First-principles data

zinc-blende HgSe in F-43m / r2SCAN with spin–orbit coupling (remark: The undoped crystal's own electrons and holes change the coefficient by 10 μV/K or more up to 10¹⁹ per cm³ at 300 K, up to 10²⁰ at 600 K and up to 10²⁰ at 900 K, and the second set's often at heavier doping and lower temperature too. Those values, of which some even have their sign reversed, hang on the overlap, and on giving electrons and holes the same relaxation time. r2SCAN can close a real gap. HSE06 gives these bands no gap) / undoped electrical conductivity over relaxation time at room temperature: 0.88 ×10¹⁸ per Ω m s / undoped electrical conductivity over relaxation time at 600 K: 2.3 ×10¹⁸ per Ω m s / undoped electrical conductivity over relaxation time at 900 K: 4.1 ×10¹⁸ per Ω m s
majindeite (Mg$_2$Mo$_3$O$_8$) / HSE06 with spin–orbit coupling / σ$_a$/τ (undoped, 900 K): 0.00020 ×10¹⁸ per Ω m s / intrinsic c-axis conductivity per unit relaxation time (σ$_c$/τ) at T = 900 K: 3.2e-05 ×10¹⁸ per Ω m s
LiAlB$_{14}$ in Imma / HSE06 with spin–orbit coupling / undoped electrical conductivity over relaxation time at 900 K: 5.1e-05 ×10¹⁸ per Ω m s
SnNb$_3$S$_6$ in P6$_3$/mcm / HSE06 with spin–orbit coupling / σ$_a$/τ (undoped, 300 K): 180 ×10¹⁸ per Ω m s / σ$_a$/τ (undoped, 600 K): 180 ×10¹⁸ per Ω m s / σ$_a$/τ (undoped, 900 K): 180 ×10¹⁸ per Ω m s / intrinsic c-axis conductivity per unit relaxation time (σ$_c$/τ) at room temperature: 3.8 ×10¹⁸ per Ω m s / intrinsic c-axis conductivity per unit relaxation time (σ$_c$/τ) at T = 600 K: 4.3 ×10¹⁸ per Ω m s / intrinsic c-axis conductivity per unit relaxation time (σ$_c$/τ) at T = 900 K: 5.1 ×10¹⁸ per Ω m s
Hf2Ni2GaBi in I-42d / r2SCAN with spin–orbit coupling (remark: The undoped crystal's own electrons and holes change the coefficient by 10 μV/K or more up to 10¹⁹ per cm³ at 600 K and up to 10²⁰ at 900 K, and the second set's often at heavier doping and lower temperature too. Those values, of which some even have their sign reversed, hang on the gap, and on giving electrons and holes the same relaxation time. HSE06 gives these bands a gap of 0.42 eV) / σ$_a$/τ (undoped, 300 K): 0.00061 ×10¹⁸ per Ω m s / σ$_a$/τ (undoped, 600 K): 0.14 ×10¹⁸ per Ω m s / σ$_a$/τ (undoped, 900 K): 1.1 ×10¹⁸ per Ω m s / intrinsic c-axis conductivity per unit relaxation time (σ$_c$/τ) at room temperature: 0.00034 ×10¹⁸ per Ω m s / intrinsic c-axis conductivity per unit relaxation time (σ$_c$/τ) at T = 600 K: 0.10 ×10¹⁸ per Ω m s / intrinsic c-axis conductivity per unit relaxation time (σ$_c$/τ) at T = 900 K: 0.90 ×10¹⁸ per Ω m s
BaAu$_2$GeTe$_4$ in I222 / r2SCAN with spin–orbit coupling (remark: The undoped crystal's own electrons and holes change the coefficient by 10 μV/K or more up to 10¹⁹ per cm³ at 300 K, up to 10²⁰ at 600 K and up to 10²⁰ at 900 K, and the second set's often at heavier doping and lower temperature too. Those values hang on the overlap, and on giving electrons and holes the same relaxation time. r2SCAN can close a real gap. HSE06 gives these bands a gap of 0.11 eV) / undoped electrical conductivity over relaxation time at room temperature: 3.1 ×10¹⁸ per Ω m s / undoped electrical conductivity over relaxation time at 600 K: 5.3 ×10¹⁸ per Ω m s / undoped electrical conductivity over relaxation time at 900 K: 7.6 ×10¹⁸ per Ω m s
PbSe$_2$ in I4/mcm / HSE06 with spin–orbit coupling / σ$_a$/τ (undoped, 300 K): 3.0 ×10¹⁸ per Ω m s / σ$_a$/τ (undoped, 600 K): 4.9 ×10¹⁸ per Ω m s / σ$_a$/τ (undoped, 900 K): 8.4 ×10¹⁸ per Ω m s / intrinsic c-axis conductivity per unit relaxation time (σ$_c$/τ) at room temperature: 3.6 ×10¹⁸ per Ω m s / intrinsic c-axis conductivity per unit relaxation time (σ$_c$/τ) at T = 600 K: 5.2 ×10¹⁸ per Ω m s / intrinsic c-axis conductivity per unit relaxation time (σ$_c$/τ) at T = 900 K: 7.2 ×10¹⁸ per Ω m s
Sr$_4$Bi$_2$O in P2$_1$/m / r2SCAN with spin–orbit coupling (remark: The undoped crystal's own electrons and holes change the coefficient by 10 μV/K or more up to 10¹⁹ per cm³ at 600 K and up to 10²⁰ at 900 K, and the second set's often at heavier doping and lower temperature too. Those values, of which some even have their sign reversed, hang on the gap, and on giving electrons and holes the same relaxation time. r2SCAN usually makes a gap too narrow. HSE06 gives these bands a gap of 0.14 eV) / undoped electrical conductivity over relaxation time at room temperature: 0.019 ×10¹⁸ per Ω m s / undoped electrical conductivity over relaxation time at 600 K: 0.30 ×10¹⁸ per Ω m s / undoped electrical conductivity over relaxation time at 900 K: 0.97 ×10¹⁸ per Ω m s
TaCoGe in Pnma / r2SCAN with spin–orbit coupling (remark: The undoped crystal's own electrons and holes change the coefficient by 10 μV/K or more up to 10²¹ per cm³ at 300 K, up to 10²¹ at 600 K and up to 10²¹ at 900 K, and the second set's often at heavier doping and lower temperature too. Those values, of which some even have their sign reversed, hang on the overlap, and on giving electrons and holes the same relaxation time. HSE06 gives these bands no gap) / intrinsic c-axis conductivity per unit relaxation time (σ$_c$/τ) at room temperature: 21 ×10¹⁸ per Ω m s / intrinsic c-axis conductivity per unit relaxation time (σ$_c$/τ) at T = 600 K: 27 ×10¹⁸ per Ω m s / intrinsic c-axis conductivity per unit relaxation time (σ$_c$/τ) at T = 900 K: 34 ×10¹⁸ per Ω m s
W$_3$MoSe$_6$S$_2$ in P3m1 / HSE06 with spin–orbit coupling / undoped electrical conductivity over relaxation time at 600 K: 0.0029 ×10¹⁸ per Ω m s / undoped electrical conductivity over relaxation time at 900 K: 0.058 ×10¹⁸ per Ω m s
BaMgGe in P4/nmm / HSE06 with spin–orbit coupling / σ$_a$/τ (undoped, 300 K): 31 ×10¹⁸ per Ω m s / σ$_a$/τ (undoped, 600 K): 33 ×10¹⁸ per Ω m s / σ$_a$/τ (undoped, 900 K): 36 ×10¹⁸ per Ω m s / intrinsic c-axis conductivity per unit relaxation time (σ$_c$/τ) at room temperature: 10 ×10¹⁸ per Ω m s / intrinsic c-axis conductivity per unit relaxation time (σ$_c$/τ) at T = 600 K: 10 ×10¹⁸ per Ω m s / intrinsic c-axis conductivity per unit relaxation time (σ$_c$/τ) at T = 900 K: 10 ×10¹⁸ per Ω m s
BiSbTe$_3$ in P2/m / HSE06 with spin–orbit coupling / ratio of electrical conductivity to relaxation time along the highest-conductivity axis at room temperature without doping: 0.41 ×10¹⁸ per Ω m s / ratio of electrical conductivity to relaxation time along the highest-conductivity axis at 600 K without doping: 3.5 ×10¹⁸ per Ω m s / ratio of electrical conductivity to relaxation time along the highest-conductivity axis at 900 K without doping: 8.2 ×10¹⁸ per Ω m s / undoped electrical conductivity over relaxation time along the second principal axis at room temperature: 0.37 ×10¹⁸ per Ω m s / undoped electrical conductivity over relaxation time along the second principal axis at 600 K: 3.2 ×10¹⁸ per Ω m s / undoped electrical conductivity over relaxation time along the second principal axis at 900 K: 7.7 ×10¹⁸ per Ω m s